Simulation summary

MnFe₂F₆ in P4₂/mnm by r²SCAN+U and HSE06 -> centre of the most intense infrared absorption band 397 cm-1, integrated IR intensity (strongest peak) 1051 km/mol, sum of IR intensities 2205 km/mol, maximum polar LO phonon wavenumber 526 cm-1
rock-salt rubidium fluoride in Fm3̄m by r²SCAN -> centre of the most intense infrared absorption band 158 cm-1, integrated IR intensity (strongest peak) 268 km/mol, sum of IR intensities 268 km/mol, maximum polar LO phonon wavenumber 273 cm-1 [observed: zone-centre LO phonon = 286 cm⁻¹ (NaCl structure, 80 K, inelastic neutron scattering)]
In4GeS4 in Pa-3 by r²SCAN -> centre of the most intense infrared absorption band 259 cm-1, integrated IR intensity (strongest peak) 874 km/mol, sum of IR intensities 3236 km/mol, maximum polar LO phonon wavenumber 330 cm-1
BiMnO(AsO4) in P-1 by r²SCAN+U and HSE06 -> centre of the most intense infrared absorption band 763 cm-1, integrated IR intensity (strongest peak) 1047 km/mol, sum of IR intensities 5729 km/mol, maximum polar LO phonon wavenumber 870 cm-1
BeSe in P42/mnm by r²SCAN -> centre of the most intense infrared absorption band 448 cm-1, integrated IR intensity (strongest peak) 568 km/mol, sum of IR intensities 978 km/mol, maximum polar LO phonon wavenumber 610 cm-1
MoP4O12 in P-1 by r²SCAN+U and HSE06 -> centre of the most intense infrared absorption band 951 cm-1, integrated IR intensity (strongest peak) 4605 km/mol, sum of IR intensities 18352 km/mol, maximum polar LO phonon wavenumber 1376 cm-1
BaCaTi2N4 in P4mm by r²SCAN -> centre of the most intense infrared absorption band 411 cm-1, integrated IR intensity (strongest peak) 10075 km/mol, sum of IR intensities 15353 km/mol, maximum polar LO phonon wavenumber 862 cm-1
SrZnTeO₅ in C2/c by r²SCAN -> centre of the most intense infrared absorption band 659 cm-1, integrated IR intensity (strongest peak) 847 km/mol, sum of IR intensities 5089 km/mol, maximum polar LO phonon wavenumber 781 cm-1
SrGe₂F₆ in C2/m by r²SCAN+rVV10 and r²SCAN -> centre of the most intense infrared absorption band 372 cm-1, integrated IR intensity (strongest peak) 719 km/mol, sum of IR intensities 2496 km/mol, maximum polar LO phonon wavenumber 591 cm-1
VO₂ (vanadium dioxide) in Pbca by r²SCAN+U and HSE06 -> centre of the most intense infrared absorption band 289 cm-1, integrated IR intensity (strongest peak) 756 km/mol, sum of IR intensities 4885 km/mol, maximum polar LO phonon wavenumber 893 cm-1
α-cadmium uranate by r²SCAN -> centre of the most intense infrared absorption band 275 cm-1, integrated IR intensity (strongest peak) 2798 km/mol, sum of IR intensities 6514 km/mol, maximum polar LO phonon wavenumber 701 cm-1
LiNbO3-type ZnGeO3 in R3c by r²SCAN -> centre of the most intense infrared absorption band 421 cm-1, integrated IR intensity (strongest peak) 1308 km/mol, sum of IR intensities 3809 km/mol, maximum polar LO phonon wavenumber 745 cm-1
BaAl2Se2S2 in Cccm by r²SCAN+rVV10 and r²SCAN -> centre of the most intense infrared absorption band 377 cm-1, integrated IR intensity (strongest peak) 992 km/mol, sum of IR intensities 2364 km/mol, maximum polar LO phonon wavenumber 483 cm-1
Sr₂YWO₆ in C2/m by r²SCAN+U and HSE06 -> centre of the most intense infrared absorption band 555 cm-1, integrated IR intensity (strongest peak) 1752 km/mol, sum of IR intensities 10925 km/mol, maximum polar LO phonon wavenumber 749 cm-1
BaNbVO₆ in P3 by r²SCAN -> centre of the most intense infrared absorption band 601 cm-1, integrated IR intensity (strongest peak) 5213 km/mol, sum of IR intensities 10518 km/mol, maximum polar LO phonon wavenumber 836 cm-1
KGaS₂ (potassium thiogallate) in C2/c by r²SCAN -> centre of the most intense infrared absorption band 310 cm-1, integrated IR intensity (strongest peak) 210 km/mol, sum of IR intensities 1021 km/mol, maximum polar LO phonon wavenumber 397 cm-1
Mn2Pd3O8 in C2/m by r²SCAN+U and HSE06 -> centre of the most intense infrared absorption band 527 cm-1, integrated IR intensity (strongest peak) 1297 km/mol, sum of IR intensities 7266 km/mol, maximum polar LO phonon wavenumber 657 cm-1
Te2SO7 in Pmn21 by r²SCAN+rVV10 and r²SCAN -> centre of the most intense infrared absorption band 624 cm-1, integrated IR intensity (strongest peak) 1360 km/mol, sum of IR intensities 10380 km/mol, maximum polar LO phonon wavenumber 1228 cm-1
La4YN5 in I4 by r²SCAN -> centre of the most intense infrared absorption band 24 cm-1, integrated IR intensity (strongest peak) 14246 km/mol, sum of IR intensities 21180 km/mol, maximum polar LO phonon wavenumber 506 cm-1
Na2Mg(SO3)2·2H2O in P-1 by r²SCAN+rVV10 and r²SCAN -> centre of the most intense infrared absorption band 3296 cm-1, integrated IR intensity (strongest peak) 4516 km/mol, sum of IR intensities 14967 km/mol, maximum polar LO phonon wavenumber 3374 cm-1
Na3CrF6 in P21/c by r²SCAN+U and HSE06 -> centre of the most intense infrared absorption band 516 cm-1, integrated IR intensity (strongest peak) 410 km/mol, sum of IR intensities 2009 km/mol, maximum polar LO phonon wavenumber 621 cm-1
InGa₂Sb₃ in Cc by r²SCAN+rVV10 and r²SCAN -> centre of the most intense infrared absorption band 220 cm-1, integrated IR intensity (strongest peak) 142 km/mol, sum of IR intensities 660 km/mol, maximum polar LO phonon wavenumber 226 cm-1
Nb₂Pd₃Se₈ in Pbam by r²SCAN -> centre of the most intense infrared absorption band 236 cm-1, integrated IR intensity (strongest peak) 299 km/mol, sum of IR intensities 973 km/mol, maximum polar LO phonon wavenumber 290 cm-1
Zn₃V₂TeO₁₀ in P2₁/c by r²SCAN -> centre of the most intense infrared absorption band 669 cm-1, integrated IR intensity (strongest peak) 1574 km/mol, sum of IR intensities 13403 km/mol, maximum polar LO phonon wavenumber 1049 cm-1
Cu₂ZnSnS₄ (copper zinc tin sulfide) in P4̄2c by r²SCAN -> centre of the most intense infrared absorption band 245 cm-1, integrated IR intensity (strongest peak) 413 km/mol, sum of IR intensities 1713 km/mol, maximum polar LO phonon wavenumber 357 cm-1
Ba₂FeScO₅ in P2₁/m by r²SCAN+U and HSE06 -> centre of the most intense infrared absorption band 530 cm-1, integrated IR intensity (strongest peak) 1182 km/mol, sum of IR intensities 8196 km/mol, maximum polar LO phonon wavenumber 737 cm-1
ZnBeSe2 in I-42d by r²SCAN -> centre of the most intense infrared absorption band 483 cm-1, integrated IR intensity (strongest peak) 607 km/mol, sum of IR intensities 1380 km/mol, maximum polar LO phonon wavenumber 519 cm-1
Na₂In₂SiS₆ in Cc by r²SCAN -> centre of the most intense infrared absorption band 522 cm-1, integrated IR intensity (strongest peak) 512 km/mol, sum of IR intensities 3336 km/mol, maximum polar LO phonon wavenumber 556 cm-1
Lu₃Y₁₃O₂₄ in P1 by r²SCAN -> centre of the most intense infrared absorption band 360 cm-1, integrated IR intensity (strongest peak) 3256 km/mol, sum of IR intensities 32813 km/mol, maximum polar LO phonon wavenumber 620 cm-1
C₄H₆O₇Sr in P2₁ by r²SCAN+rVV10 and r²SCAN -> centre of the most intense infrared absorption band 3256 cm-1, integrated IR intensity (strongest peak) 1143 km/mol, sum of IR intensities 12117 km/mol, maximum polar LO phonon wavenumber 3764 cm-1
C₉H₆N₁₂S₄Zn₄ in R3m by r²SCAN+rVV10 and r²SCAN -> centre of the most intense infrared absorption band 2145 cm-1, integrated IR intensity (strongest peak) 3676 km/mol, sum of IR intensities 8449 km/mol, maximum polar LO phonon wavenumber 3251 cm-1
La₂HfSe₅ in Pnma by r²SCAN -> centre of the most intense infrared absorption band 168 cm-1, integrated IR intensity (strongest peak) 471 km/mol, sum of IR intensities 2443 km/mol, maximum polar LO phonon wavenumber 222 cm-1